First-principles data

| crystal | symmetry | method | result |
|---|---|---|---|
| Ba3ZnP3 | Cmce | r2SCAN+rVV10 | energy above hull (E_hull) 93 meV per atom; cohesive energy per atom 3.77 eV per atom; total DOS at the Fermi energy 0.79 per eV per atom; band-structure Sommerfeld coefficient γ_band 13.02 mJ/(mol K²); density ρ 4.49 g cm⁻³ |
| Sc6Si2AsSe3 | C2/m | DFT-r2SCAN | energy above hull (E_hull) 20 meV per atom; cohesive energy per atom 5.15 eV per atom; total DOS at the Fermi energy 0.20 per eV per atom; band-structure Sommerfeld coefficient γ_band 5.8 mJ/(mol K²); density ρ 4.28 g cm⁻³ |
| CaLa3Zn2 | Pmc21 | DFT-r2SCAN | energy above hull (E_hull) 13 meV per atom; cohesive energy per atom 3.02 eV per atom; total DOS at the Fermi energy 0.77 per eV per atom; band-structure Sommerfeld coefficient γ_band 10.86 mJ/(mol K²); density ρ 5.46 g cm⁻³ |
| Hf2TiRh9 | P4/mmm | DFT-r2SCAN | energy above hull (E_hull) 2 meV per atom; cohesive energy per atom 6.27 eV per atom; total DOS at the Fermi energy 0.84 per eV per atom; band-structure Sommerfeld coefficient γ_band 23.6 mJ/(mol K²); density ρ 12.57 g cm⁻³; formation energy with SOC -0.740 eV per atom |
| Ca4Au3In | Pmm2 | DFT-r2SCAN | energy above hull (E_hull) 41 meV per atom; cohesive energy per atom 3.37 eV per atom; total DOS at the Fermi energy 0.59 per eV per atom; band-structure Sommerfeld coefficient γ_band 11.20 mJ/(mol K²); density ρ 6.80 g cm⁻³; formation energy with SOC -0.754 eV per atom |
| Sc5Au4Ga | P4/mmm | DFT-r2SCAN | energy above hull (E_hull) 9 meV per atom; cohesive energy per atom 4.48 eV per atom; total DOS at the Fermi energy 0.58 per eV per atom; band-structure Sommerfeld coefficient γ_band 13.7 mJ/(mol K²); density ρ 9.33 g cm⁻³; formation energy with SOC -0.841 eV per atom |
| YPd3Ga4 | P4/mmm | DFT-r2SCAN | energy above hull (E_hull) 125 meV per atom; cohesive energy per atom 4.11 eV per atom; total DOS at the Fermi energy 0.46 per eV per atom; band-structure Sommerfeld coefficient γ_band 8.72 mJ/(mol K²); density ρ 7.87 g cm⁻³ |
| Ba3GeO | Pm-3m | r2SCAN+rVV10 | energy above hull (E_hull) 35 meV per atom; cohesive energy per atom 4.25 eV per atom; total DOS at the Fermi energy 0.02 per eV per atom; band-structure Sommerfeld coefficient γ_band 0.30 mJ/(mol K²); density ρ 5.45 g cm⁻³ |
| BaInAl | C2/m | DFT-r2SCAN | energy above hull (E_hull) 10 meV per atom; cohesive energy per atom 3.14 eV per atom; total DOS at the Fermi energy 0.13 per eV per atom; band-structure Sommerfeld coefficient γ_band 0.96 mJ/(mol K²); density ρ 5.16 g cm⁻³ |
| Ti3N | P6_322 | DFT-r2SCAN | energy above hull (E_hull) 14 meV per atom; cohesive energy per atom 5.79 eV per atom; total DOS at the Fermi energy 0.35 per eV per atom; band-structure Sommerfeld coefficient γ_band 3.28 mJ/(mol K²); density ρ 4.75 g cm⁻³ |
| Ca3PtSn5 | P-62m | DFT-r2SCAN | energy above hull (E_hull) 46 meV per atom; cohesive energy per atom 3.79 eV per atom; total DOS at the Fermi energy 0.37 per eV per atom; band-structure Sommerfeld coefficient γ_band 7.92 mJ/(mol K²); density ρ 6.42 g cm⁻³; formation energy with SOC -0.644 eV per atom |
| Sr2PdSb3 | Pmm2 | r2SCAN+rVV10 | energy above hull (E_hull) 120 meV per atom; cohesive energy per atom 3.61 eV per atom; total DOS at the Fermi energy 0.32 per eV per atom; band-structure Sommerfeld coefficient γ_band 4.50 mJ/(mol K²); density ρ 5.96 g cm⁻³; formation energy with SOC -0.823 eV per atom |
| Ti2Rh3Zn | P-3m1 | DFT-r2SCAN | energy above hull (E_hull) 16 meV per atom; cohesive energy per atom 5.35 eV per atom; total DOS at the Fermi energy 0.84 per eV per atom; band-structure Sommerfeld coefficient γ_band 11.82 mJ/(mol K²); density ρ 9.17 g cm⁻³ |
| PbFePa2O8 | I-4 | DFT-r2SCAN | energy above hull (E_hull) 104 meV per atom; cohesive energy per atom 6.32 eV per atom; total DOS at the Fermi energy 0.26 per eV per atom; band-structure Sommerfeld coefficient γ_band 7.2 mJ/(mol K²); density ρ 9.09 g cm⁻³; formation energy with SOC -2.732 eV per atom |
| La2AgAl7 | P-4m2 | DFT-r2SCAN | energy above hull (E_hull) 12 meV per atom; cohesive energy per atom 4.01 eV per atom; total DOS at the Fermi energy 0.27 per eV per atom; band-structure Sommerfeld coefficient γ_band 6.3 mJ/(mol K²); density ρ 4.51 g cm⁻³ |
| ZrNbMo14 | Cmmm | DFT-r2SCAN | energy above hull (E_hull) 26 meV per atom; cohesive energy per atom 5.71 eV per atom; total DOS at the Fermi energy 0.51 per eV per atom; band-structure Sommerfeld coefficient γ_band 19.0 mJ/(mol K²); density ρ 9.85 g cm⁻³ |
| Ti3NiSi3 | C2/m | DFT-r2SCAN | energy above hull (E_hull) 28 meV per atom; cohesive energy per atom 5.47 eV per atom; total DOS at the Fermi energy 0.58 per eV per atom; band-structure Sommerfeld coefficient γ_band 9.52 mJ/(mol K²); density ρ 4.81 g cm⁻³ |
| Ba2Mg6Al3 | P-62m | DFT-r2SCAN | energy above hull (E_hull) 99 meV per atom; cohesive energy per atom 2.34 eV per atom; total DOS at the Fermi energy 0.67 per eV per atom; band-structure Sommerfeld coefficient γ_band 17.4 mJ/(mol K²); density ρ 2.61 g cm⁻³ |
| TiNbAlC | P6_3mc | DFT-r2SCAN | energy above hull (E_hull) 0.0 meV per atom; cohesive energy per atom 6.30 eV per atom; total DOS at the Fermi energy 0.32 per eV per atom; band-structure Sommerfeld coefficient γ_band 3.00 mJ/(mol K²); density ρ 5.27 g cm⁻³ |
| Ba3Sr6Pt | R-3m | DFT-r2SCAN | energy above hull (E_hull) 2 meV per atom; cohesive energy per atom 2.50 eV per atom; total DOS at the Fermi energy 0.71 per eV per atom; band-structure Sommerfeld coefficient γ_band 16.7 mJ/(mol K²); density ρ 3.42 g cm⁻³; formation energy with SOC -0.236 eV per atom |
| YFe4Si6 | I-42m | DFT-r2SCAN | energy above hull (E_hull) 115 meV per atom; cohesive energy per atom 4.92 eV per atom; total DOS at the Fermi energy 0.04 per eV per atom; band-structure Sommerfeld coefficient γ_band 0.9 mJ/(mol K²); density ρ 5.29 g cm⁻³ |
| SrGaSn | P-6m2 | DFT-r2SCAN | energy above hull (E_hull) 63 meV per atom; cohesive energy per atom 3.20 eV per atom; total DOS at the Fermi energy 0.37 per eV per atom; band-structure Sommerfeld coefficient γ_band 2.58 mJ/(mol K²); density ρ 5.33 g cm⁻³; formation energy with SOC -0.573 eV per atom |
| Sr2HgBi2 | Cmc2_1 | r2SCAN+rVV10 | energy above hull (E_hull) 11 meV per atom; cohesive energy per atom 2.78 eV per atom; total DOS at the Fermi energy 0.004 per eV per atom; band-structure Sommerfeld coefficient γ_band 0.045 mJ/(mol K²); density ρ 7.63 g cm⁻³; formation energy with SOC -0.844 eV per atom |
| TiTaWRh | P4mm | DFT-r2SCAN | energy above hull (E_hull) 56 meV per atom; cohesive energy per atom 6.92 eV per atom; total DOS at the Fermi energy 0.57 per eV per atom; band-structure Sommerfeld coefficient γ_band 5.40 mJ/(mol K²); density ρ 13.51 g cm⁻³; formation energy with SOC -0.401 eV per atom |